formula, method, log₁₀ of the valence-band hole concentration in cm⁻³, log₁₀ of the charge carried by compensating defects in e per cm³, supersaturation Δμ [eV]
10^17.3 cm⁻³ Al-doped 4H-SiC from growth at 2000 °C and anion share 1, r2SCAN, 16.95, 12.86, -2.11